First-principles data

With r²SCAN, we obtain for BaRu(BO3)2 (R-3) a maximum integrated spin magnetization within an atomic sphere of 1.16 μB. Calculations on an oxygen-site vacancy in Lu(SeO3)F (P2_1/m) (2e site (0.08, 0.25, 0.47)) with r2SCAN with HSE06 band edges (remark: further charges may be stable) yield a ZPL energy for electron capture by the +1 charge state of 3.33 eV, a lattice relaxation energy for electron capture by the +1 charge state of 1.11 eV, a mean phonon energy of the q → q − 1 electron-capture transition with q = +1 of 68 meV, a Huang–Rhys factor S (lower bound, electron capture, q = +1) of 16.3, a classical ΔE_b for nonradiative electron capture at charge +1 of 1.11 eV and a luminescence peak if a centre of charge +1 captures an electron radiatively of 2.22 eV. Calculations on a neutral Ga-on-Zn antisite in Mg3ZnGa4 (P-1) (32-atom cell) with vdW-DF2 yield a density of electronic states g(E) within roughly 0.4 eV on either side of the Fermi level of 0.368 states/eV per atom. Calculations on electrons in Ag2BeSnSe4 (I-4) with r2SCAN+SOC (remark: The undoped crystal's own electrons and holes change the coefficient by 10 μV/K or more up to 10¹⁸ per cm³ at 900 K, and the second set's often at heavier doping and lower temperature too. Those values hang on the gap, and on giving electrons and holes the same relaxation time. r2SCAN usually makes a gap too narrow. HSE06 gives these bands a gap of 1.39 eV) yield a highest power factor normalised by the relaxation time at room temperature with a Seebeck coefficient of magnitude no less than 100 microvolts per K of 1.4 ×10¹⁰ W/(m K² s), a highest power factor normalised by the relaxation time at 600 K with a Seebeck coefficient of magnitude no less than 100 microvolts per K of 3.8 ×10¹⁰ W/(m K² s) and a highest power factor normalised by the relaxation time at 900 K with a Seebeck coefficient of magnitude no less than 100 microvolts per K of 17 ×10¹⁰ W/(m K² s). With LDA, we obtain for S substituting for Te in Cu2CdGeSe3Te (Cm) (1 in 4) (remark: doubtful: it includes the strain energy of another functional's geometry) a substitution energy of -0.8 eV. Calculations on Ni2RhP (Cmcm) with r²SCAN yield an average QTAIM atomic volume of Ni of 10.0 Å3, an average QTAIM atomic volume of Rh of 14.7 Å3 and an average QTAIM atomic volume of P of 11.4 Å3. Calculations on KIrS2 (R3m) (uniaxial [0001] strain of -1.5%) with MS0 yield an energy difference ΔE with respect to the unstrained lattice of 1.429 meV/atom and a uniaxial stress σ (positive in tension) of -1.409 GPa. With r²SCAN, we obtain for the (10-11) surface of SrCu2GeS4 (P3221) (remark: on (10−11), nearest to S) an energy barrier for H2 dissociation from the molecularly adsorbed state (r²SCAN) of 1.53 eV, a dissociative adsorption barrier of gas-phase H2 (r2SCAN) of 1.412 eV and an E_TS(H2 dissociation, r²SCAN) of 1.41 eV. Calculations on La2RuAgC (P4/mmm) with r²SCAN yield a C_abs/V of a small sphere in water (400–700 nm) of 23 μm²/μm³ and a C_abs/V of a small sphere in water (700–1350 nm) of 5.7 μm²/μm³. Calculations on HfTiInC (P6_3mc) with r²SCAN yield an elastic stiffness C11 of 294 GPa, an elastic stiffness C12 of 67.8 GPa, an elastic stiffness C13 of 61.3 GPa, an elastic stiffness C33 of 260 GPa and an elastic stiffness C44 of 90.2 GPa. With r2SCAN+rVV10, we obtain for Ag3Cr(NH3)6(CN)6·2H2O (P-1) a mean Bader charge on silver atoms of 0.47 e, a mean Bader charge on chromium atoms of 1.77 e, a mean Bader charge on carbon atoms of 0.81 e, a mean Bader charge on oxygen atoms of -1.22 e, a mean Bader charge on nitrogen atoms of -1.33 e and a mean Bader charge on hydrogen atoms of 0.47 e. Calculations on BaF2 (barium difluoride) (P-62m) with r²SCAN yield an effective hole mass parallel to the ab plane of 6.9 m_e and a hole effective mass along the c axis of 4.0 m_e. Calculations on Hf0.76Ge0.24O2 glass with r2SCAN+rVV10 (remark: a learned potential made the glass) yield a gravimetric density of 7.956 g/cm³, an elastic modulus of 123.515 GPa, an average cation CN of 5.839, a mean bond length ⟨d⟩ of 2.050 Å and an energy of formation ΔE_f of -3.225 eV/atom. Calculations on VAs2 (vanadium diarsenide) (C2/m) with r²SCAN yield an ε_2 at 3 eV excluding the intraband (Drude) term of 25 and an ε_2 at 5 eV excluding the intraband (Drude) term of 16. Calculations on Sr3Ge2N2 (P2_1/m) with HSE06+SOC yield a Seebeck coefficient along the most conductive principal axis at room temperature without doping of -3 μV/K, a Seebeck coefficient along the most conductive principal axis at 600 K without doping of -6 μV/K, a Seebeck coefficient along the most conductive principal axis at 900 K without doping of -9 μV/K, an intrinsic S at room temperature along the principal axis with the second-largest σ of 2 μV/K, an intrinsic S at T = 600 K along the principal axis with the second-largest σ of 4 μV/K and an intrinsic S at T = 900 K along the principal axis with the second-largest σ of 6 μV/K. With r2SCAN with HSE06 band edges, we obtain for the interface between ScRh and Ge(111) (remark: this method failed its lab check) a Schottky barrier Φ_n of 0.41 eV and a Schottky barrier Φ_p of 0.24 eV. Calculations on BaSrCaSeO6 (F-43m) with r²SCAN (remark: signs depend on the cell's orientation) yield a Pockels coefficient r41 of -0.63 pm/V. Calculations on CrNi5As (P4/mmm) with r²SCAN yield a real part of the dielectric function at 633 nm of -7.6 and an imaginary part of the dielectric function at 633 nm of 29. Calculations on AgBiTeO6 (P-31c) with r²SCAN yield a real part of the dielectric function at 633 nm of 3.1 and an imaginary part of the dielectric function at 633 nm of 1.5. With HSE, we obtain for K2GaInO4 (P2/m) a minimum optical phonon frequency ω_min at the Γ point (imaginary modes negative) of 106.1 1/cm. Calculations on La3IrPd (C2/m) with r²SCAN yield a N(E_F) with SOC of 0.81 per eV per atom. Calculations on Na2UF8 (I4/mmm) with HSE yield a high-frequency dielectric constant of 2.20, a n of 1.48, a birefringence magnitude of 0.023, a below-bandgap Fresnel reflectance of 0.038 and an optical polarizability of 10.8 Å³ per formula unit. Calculations on Fm-3m Ir(100) on Pnma Sb2Se3(100) with r2SCAN+rVV10 (remark: this method failed a lab check: work of separation) yield a work of separation W_sep of 2.69 J/m². With r2SCAN+SOC, we obtain for electrons in Cd4ZnO5 (I4) (remark: The undoped crystal's own electrons and holes change the coefficient by 10 μV/K or more up to 10¹⁸ per cm³ at 300 K, up to 10¹⁹ at 600 K and up to 10¹⁹ at 900 K, and the second set's often at heavier doping and lower temperature too. Those values hang on the gap, and on giving electrons and holes the same relaxation time. r2SCAN usually makes a gap too narrow. HSE06 gives these bands a gap of 1.05 eV) a maximum power factor divided by relaxation time at room temperature of 1.6 ×10¹⁰ W/(m K² s), a maximum power factor divided by relaxation time at 600 K of 4.0 ×10¹⁰ W/(m K² s) and a maximum power factor divided by relaxation time at 900 K of 6.8 ×10¹⁰ W/(m K² s).